First-principles data

film of AgGaSe2(110) [I-42d] on MgSiAs2(110) [I-42d] | r2SCAN+rVV10 with dielectric-dependent hybrid r2SCAN band edges (remark: not checked against measurements) | barrier height for holes going from AgGaSe2 to MgSiAs2: -0.24 eV | barrier height for electrons going from MgSiAs2 to AgGaSe2: -0.61 eV
film of FeAs2(001) [Pnnm] on Ba2Bi2O5(100) [P21/c] | r2SCAN+rVV10 with HSE06 band edges | barrier height for holes going from FeAs2 to Ba2Bi2O5: 1.45 eV | barrier height for electrons going from Ba2Bi2O5 to FeAs2: 0.05 eV
Fm-3m Li2S(111) on I-42m Ag2BaGeS4(100) | r2SCAN+rVV10 with HSE06 band edges | barrier height for holes going from Li2S to Ag2BaGeS4: -0.49 eV | barrier height for electrons going from Ag2BaGeS4 to Li2S: 2.21 eV
film of Ca3VN3(010) [Cmcm] on MgMoN2(0001) [P63/mmc] | r2SCAN+rVV10 with HSE06 band edges | barrier height for holes going from Ca3VN3 to MgMoN2: -1.49 eV | barrier height for electrons going from MgMoN2 to Ca3VN3: -0.863 eV
film of BaHI(001) [P4/nmm] on TiO2(100) [P42/mnm] | r2SCAN+rVV10 with HSE06 band edges | barrier height for holes going from BaHI to TiO2: 2.17 eV | barrier height for electrons going from TiO2 to BaHI: 2.28 eV
film of CaAgAs(10-10) [P-62m] on SiO2(100) [P43212] | r2SCAN+rVV10 with HSE06 band edges | barrier height for holes going from CaAgAs to SiO2: 4.62 eV
Fm-3m CaS(100) on I4mm Pb2ZrTiO6(110) [perovskite (100)] | r2SCAN+rVV10 with HSE06 band edges | barrier height for holes going from CaS to Pb2ZrTiO6: 0.843 eV
film of RbF(100) [Fm-3m] on La2O2S(01-11) [P-3m1] | r2SCAN+rVV10 with HSE06 band edges | barrier height for holes going from RbF to La2O2S: -4.51 eV | barrier height for electrons going from La2O2S to RbF: -0.851 eV
film of BaZnF4(010) [Cmc21] on Cu2O(110) [Pn-3m] | r2SCAN+rVV10 with HSE06 band edges | barrier height for holes going from BaZnF4 to Cu2O: -4.38 eV | barrier height for electrons going from Cu2O to BaZnF4: 0.835 eV
film of ZnTe(100) [F-43m] on SrBr2(001) [P4/n] | r2SCAN+rVV10 with HSE06 band edges | barrier height for holes going from ZnTe to SrBr2: 2.70 eV | barrier height for electrons going from SrBr2 to ZnTe: -0.776 eV
film of AlGaAs2(100) [P-4m2] [zincblende (110)] on Si3Ge(112) [P-4m2] [diamond structure (110)], lattice match 2 | HSE06 (remark: not checked against measurements) | barrier height for holes going from AlGaAs2 to Si3Ge: -0.47 eV | barrier height for electrons going from Si3Ge to AlGaAs2: 0.46 eV
film of MgTe(11-20) [P63mc] on Ba2ZnN2(110) [I4/mmm] | r2SCAN+rVV10 with HSE06 band edges | barrier height for holes going from MgTe to Ba2ZnN2: 0.0806 eV | barrier height for electrons going from Ba2ZnN2 to MgTe: 2.01 eV